First-principles data

Crystal, Space group, Functional, Remark, Formation enthalpy [eV per atom]
ScTiW4, F-43m, r2SCAN+rVV10, -, 0.08
Fr2HfO12Te3, R-3m, r²SCAN, -, -1.78
ordered PbS0.2Te0.8, R-3m, vdW-DF-cx, doubtful: it includes the strain energy of another functional's geometry, -0.45
C7Mo4Ti3, R-3m, r²SCAN, -, -0.56
Br5ClPbRbSb, P1, PBEsol, -, -1.13
Co5Rh4, I4/mmm, r²SCAN, -, 0.03
H2O3Zn2, P-3m1, BEEF-vdW, -, -1.16
NiPt3Al4, R3, r²SCAN, -, -0.99
BiCaNaO4, Pnma, HSE06, -, -1.71
Li2MnO4Si, Pc, r2SCAN+U, -, -2.62
ordered Ge0.75Si0.25S2, P1, optB86b-vdW, -, -0.41
C20H16Br2CuN8O8, P-1, r2SCAN+rVV10, -, -0.30
Al2In3P3Sb2, Imm2, r2SCAN+D3(BJ), -, -0.35
Al4BiIn2P5, P3m1, PBEsol, -, -0.29
Hg2MgTe3, Cc, r²SCAN, -, -0.47
AsBr2Cd3Cl, Pm, PBEsol, -, -0.66